First-principles data

At the r2SCAN level, HfNbZn2 (Fm-3m) shows a formation energy from the elements of -0.06 eV per atom.
At the r²SCAN+U level, Li4CrMoO6 (C2) shows a formation energy from the elements of -2.26 eV per atom.
According to r²SCAN+D3(BJ), MoSe4Ta (P-6m2, hexagonal) has a formation energy from the elements of -0.83 eV per atom.
According to HSE06, NiSn2 (Fm-3m) (remark: doubtful: it includes the strain energy of another functional's geometry) has a formation energy from the elements of -0.19 eV per atom.
At the r2SCAN level, Cu2La2O2STe (P4mm, tetragonal) shows a formation energy from the elements of -2.17 eV per atom.
According to MS2, zircon-type O4VY (remark: doubtful: it includes the strain energy of another functional's geometry) has a formation energy from the elements of -3.18 eV per atom.
According to HSE06, Pt2S2SeSn (C2/m, monoclinic) (remark: doubtful: it includes the strain energy of another functional's geometry) has a formation energy from the elements of -0.49 eV per atom.
In the lab, F4Hf (monoclinic, C2/c) shows a formation enthalpy of -461.4 kcal/mol, or -4.002 eV/atom (298 K). At the r2SCAN level, F4Hf (P21/c, monoclinic) shows a formation energy from the elements of -4.08 eV per atom.
According to r2SCAN, Ta2Ru5GaB2 (P4/mbm) has a formation energy from the elements of -0.59 eV per atom.
At the HSE06 level, Mg2PbSe4Zn (Pm, monoclinic) (remark: doubtful: it includes the strain energy of another functional's geometry) shows a formation energy from the elements of -0.98 eV per atom.
At the r²SCAN+rVV10 level, Cl8Ga2HgSr (R-3, rhombohedral) shows a formation energy from the elements of -1.62 eV per atom.
At the r²SCAN+D3(BJ) level, ordered GeS0.5Te0.5Se (Cm, monoclinic) shows a formation energy from the elements of -0.22 eV per atom.
According to r2SCAN, F6RhSn (R-3, rhombohedral) has a formation energy from the elements of -2.14 eV per atom.
At the r²SCAN+rVV10 level, Rb8O3F2 (C2/m) shows a formation energy from the elements of -1.60 eV per atom.
At the LDA level, Ga2PTi6 (P-62m, hexagonal) (remark: doubtful: it includes the strain energy of another functional's geometry) shows a formation energy from the elements of -0.71 eV per atom.
According to LDA, Ga4GeSTe6 (P-3m1, trigonal) (remark: doubtful: it includes the strain energy of another functional's geometry) has a formation energy from the elements of -0.16 eV per atom.
At the r2SCAN level, Ruddlesden-Popper O4Sr2Zr (I4/mmm, tetragonal) shows a formation energy from the elements of -3.38 eV per atom.
According to r²SCAN+rVV10, In2O6SnTa2 (Cmcm, orthorhombic) has a formation energy from the elements of -2.20 eV per atom.
At the r²SCAN+rVV10 level, GeIn4Sb2Te (I-42m, tetragonal) shows a formation energy from the elements of -0.20 eV per atom.
At the PBEsol level, AlV3O6 (Cm) shows a formation energy from the elements of -2.48 eV per atom.
At the PET-OMat-S (machine-learned potential) level, AgCuGa2Ta4 (Pm, monoclinic) shows a formation energy from the elements of 0.00 eV per atom.
According to r2SCAN, AsSc8Si3Te4 (R-3m, rhombohedral) has a formation energy from the elements of -1.20 eV per atom.
At the r²SCAN+rVV10 level, PdTiS2 (C2/m) shows a formation energy from the elements of -1.14 eV per atom.
At the BEEF-vdW level, CuAg4Sn (C2/m) shows a formation energy from the elements of 0.05 eV per atom.
According to r2SCAN, AlB2Ir5Sc2 (P4/mbm, tetragonal) has a formation energy from the elements of -1.00 eV per atom.
According to r2SCAN, Au2BaSi2 (P4/nmm, tetragonal) has a formation energy from the elements of -0.47 eV per atom.
According to r2SCAN, ordered Ga0.5Al0.5Ge0.5Si0.5As (P3m1, trigonal) has a formation energy from the elements of -0.31 eV per atom.
At the PBEsol level, MgCdZn4O6 (P3) shows a formation energy from the elements of -1.61 eV per atom.
At the r2SCAN level, Sc2IrSi3 (Cm) shows a formation energy from the elements of -0.85 eV per atom.
At the r2SCAN level, Al4CuGe2La (R-3m, rhombohedral) shows a formation energy from the elements of -0.44 eV per atom.
According to r2SCAN, LaSn6Y (P4/mmm, tetragonal) has a formation energy from the elements of -0.48 eV per atom.
According to r2SCAN, MoN3Y2 (C2/m, monoclinic) has a formation energy from the elements of -1.43 eV per atom.